Computed values

Q: What does r2SCAN give for Au₄In₂Sr₃ (C2/m, no. 12)?
A: The reflectivity (450 nm) is 51 %, the reflectivity (550 nm) is 57 %, the reflectivity (633 nm) is 54 % and the reflectivity (650 nm) is 54 %.

Task: estimate the r2SCAN+rVV10 result for Bi₅Y₃Zr (P6₃/mcm, no. 193).
Answer: reflectivity (450 nm) 53 %, reflectivity (550 nm) 59 %, reflectivity (633 nm) 55 % and reflectivity (650 nm) 54 %

Q: What does r2SCAN give for As₂NbNi₉ (P4/mmm, no. 123)?
A: The reflectivity (450 nm) is 57 %, the reflectivity (550 nm) is 58 %, the reflectivity (633 nm) is 60 % and the reflectivity (650 nm) is 61 %.

Q: What does r2SCAN give for InY₂Zn₇ (P4̄m2, no. 115)?
A: The reflectivity (450 nm) is 47 %, the reflectivity (550 nm) is 46 %, the reflectivity (633 nm) is 48 % and the reflectivity (650 nm) is 51 %.

Q: What does r2SCAN give for Au₄Cu₈Ge (Pmm2, no. 25)?
A: The reflectivity (450 nm) is 61 %, the reflectivity (550 nm) is 68 %, the reflectivity (633 nm) is 75 % and the reflectivity (650 nm) is 77 %.

Q: What does r2SCAN give for Sr2MgNiSn6 (P-3m1)?
A: The reflectivity (450 nm) is 60 %, the reflectivity (550 nm) is 58 %, the reflectivity (633 nm) is 62 % and the reflectivity (650 nm) is 62 %.

Q: What does r2SCAN+rVV10 give for AgSe₄Sn₃ (I4/mmm, no. 139)?
A: The reflectivity (450 nm) is 61 %, the reflectivity (550 nm) is 53 %, the reflectivity (633 nm) is 53 % and the reflectivity (650 nm) is 52 %.

Q: What does r2SCAN give for Ba₄PdPt₃ (Pmm2, no. 25)?
A: The reflectivity (450 nm) is 42 %, the reflectivity (550 nm) is 43 %, the reflectivity (633 nm) is 42 % and the reflectivity (650 nm) is 42 %.

Q: What does r2SCAN give for PRu₅Ta₂ (Pbam, no. 55)?
A: The reflectivity (450 nm) is 56 %, the reflectivity (550 nm) is 52 %, the reflectivity (633 nm) is 53 % and the reflectivity (650 nm) is 53 %.

Task: estimate the r2SCAN result for HfNi₂Si (P6₃/mmc, no. 194).
Answer: reflectivity (450 nm) 41 %, reflectivity (550 nm) 42 %, reflectivity (633 nm) 40 % and reflectivity (650 nm) 42 %

Task: estimate the r2SCAN result for Au₃Hf₂Ni (P4mm, no. 99).
Answer: reflectivity (450 nm) 51 %, reflectivity (550 nm) 47 %, reflectivity (633 nm) 45 % and reflectivity (650 nm) 44 %

Q: What does r2SCAN give for Sc2CuSb (Amm2)?
A: The reflectivity (450 nm) is 44 %, the reflectivity (550 nm) is 44 %, the reflectivity (633 nm) is 40 % and the reflectivity (650 nm) is 40 %.

Q: What does r2SCAN give for BCCuY (P4/nmm, no. 129)?
A: The reflectivity (450 nm) is 41 %, the reflectivity (550 nm) is 38 %, the reflectivity (633 nm) is 45 % and the reflectivity (650 nm) is 45 %.

Task: estimate the r2SCAN result for Ag₆CaY (C2/m, no. 12).
Answer: reflectivity (450 nm) 57 %, reflectivity (550 nm) 58 %, reflectivity (633 nm) 63 % and reflectivity (650 nm) 65 %

Task: estimate the r2SCAN result for GaGe₃Pd₄Y₂ (P4̄m2, no. 115).
Answer: reflectivity (450 nm) 40 %, reflectivity (550 nm) 52 %, reflectivity (633 nm) 61 % and reflectivity (650 nm) 60 %

Q: What does r2SCAN give for Ba₄Mg (I4/mmm, no. 139)?
A: The reflectivity (450 nm) is 45 %, the reflectivity (550 nm) is 51 %, the reflectivity (633 nm) is 52 % and the reflectivity (650 nm) is 52 %.

Q: What does r2SCAN give for Ge₄NiPd₃Sr₂ (P4̄m2, no. 115)?
A: The reflectivity (450 nm) is 47 %, the reflectivity (550 nm) is 60 %, the reflectivity (633 nm) is 66 % and the reflectivity (650 nm) is 67 %.

Task: estimate the r2SCAN+rVV10 result for Pd2PTe2 (P63/mmc).
Answer: reflectivity (450 nm) 62 %, reflectivity (550 nm) 70 %, reflectivity (633 nm) 66 % and reflectivity (650 nm) 66 %

Q: What does r2SCAN give for B₂Nb₃Sn₂Ti (P3m1, no. 156)?
A: The reflectivity (450 nm) is 49 %, the reflectivity (550 nm) is 47 %, the reflectivity (633 nm) is 44 % and the reflectivity (650 nm) is 44 %.

Task: estimate the r2SCAN result for Ti2NbBi (P4/mmm).
Answer: reflectivity (450 nm) 54 %, reflectivity (550 nm) 59 %, reflectivity (633 nm) 60 % and reflectivity (650 nm) 60 %

Task: estimate the r2SCAN result for Ag₃AlGa (Cmcm, no. 63).
Answer: reflectivity (450 nm) 71 %, reflectivity (550 nm) 72 %, reflectivity (633 nm) 75 % and reflectivity (650 nm) 75 %

Task: estimate the r2SCAN result for BGe₂Hf₆ (P6̄2m, no. 189).
Answer: reflectivity (450 nm) 50 %, reflectivity (550 nm) 57 %, reflectivity (633 nm) 56 % and reflectivity (650 nm) 55 %

Q: What does r2SCAN give for Ir₅RhW₂ (Amm2, no. 38)?
A: The reflectivity (450 nm) is 60 %, the reflectivity (550 nm) is 59 %, the reflectivity (633 nm) is 56 % and the reflectivity (650 nm) is 56 %.

Q: What does r2SCAN give for InTa₇ (Cmmm, no. 65)?
A: The reflectivity (450 nm) is 51 %, the reflectivity (550 nm) is 55 %, the reflectivity (633 nm) is 58 % and the reflectivity (650 nm) is 59 %.

Task: estimate the r2SCAN result for Au₂SrZn₄ (P4₂/mnm, no. 136).
Answer: reflectivity (450 nm) 64 %, reflectivity (550 nm) 67 %, reflectivity (633 nm) 67 % and reflectivity (650 nm) 67 %

Q: What does r2SCAN give for GePd₄Se₈ (R3̄m, no. 166)?
A: The reflectivity (450 nm) is 48 %, the reflectivity (550 nm) is 58 %, the reflectivity (633 nm) is 58 % and the reflectivity (650 nm) is 58 %.

Q: What does r2SCAN give for MgPdSn (F4̄3m, no. 216)?
A: The reflectivity (450 nm) is 14 %, the reflectivity (550 nm) is 85 %, the reflectivity (633 nm) is 89 % and the reflectivity (650 nm) is 90 %.

Task: estimate the r2SCAN+rVV10 result for Ag₂Br₇K₃ (I4/mmm, no. 139).
Answer: reflectivity (450 nm) 2 %, reflectivity (550 nm) 4 %, reflectivity (633 nm) 25 % and reflectivity (650 nm) 28 %

Q: What does r2SCAN give for Ba2Cu2Zn15 (R-3m)?
A: The reflectivity (450 nm) is 70 %, the reflectivity (550 nm) is 71 %, the reflectivity (633 nm) is 68 % and the reflectivity (650 nm) is 68 %.

Task: estimate the r2SCAN result for CaMg2Au4Al (R-3m).
Answer: reflectivity (450 nm) 71 %, reflectivity (550 nm) 66 %, reflectivity (633 nm) 69 % and reflectivity (650 nm) 70 %

Q: What does r2SCAN give for AgIr₂Y₅ (I4/mcm, no. 140)?
A: The reflectivity (450 nm) is 52 %, the reflectivity (550 nm) is 55 %, the reflectivity (633 nm) is 58 % and the reflectivity (650 nm) is 59 %.

Task: estimate the r2SCAN+rVV10 result for CoNbTe₂ (P2₁/c, no. 14).
Answer: reflectivity (450 nm) 43 %, reflectivity (550 nm) 43 %, reflectivity (633 nm) 42 % and reflectivity (650 nm) 42 %